Calculations on ZnV3O8 (Iba2) with r²SCAN+U yield a MFP above which phonons contribute half of κ<sub>L</sub> at 300 K from the Boltzmann transport equation with r²SCAN+U of 16.7 nm and a relative weight of four-phonon processes in the scattering of heat-conducting phonons at 300 K (r2SCAN+U Boltzmann transport) of 17.4 %.
With r²SCAN+U, we obtain for double perovskite La<sub>2</sub>MnTiO<sub>6</sub> a MFP above which phonons contribute half of κ<sub>L</sub> at 300 K from the Boltzmann transport equation with r²SCAN+U of 43.0 nm and a relative weight of four-phonon processes in the scattering of heat-conducting phonons at 300 K (r2SCAN+U Boltzmann transport) of 6.0 %.
With r²SCAN+U, we obtain for RbCrTiV<sub>2</sub>O<sub>8</sub> (Cm) a MFP above which phonons contribute half of κ<sub>L</sub> at 300 K from the Boltzmann transport equation with r²SCAN+U of 27.6 nm and a relative weight of four-phonon processes in the scattering of heat-conducting phonons at 300 K (r2SCAN+U Boltzmann transport) of 10.7 %.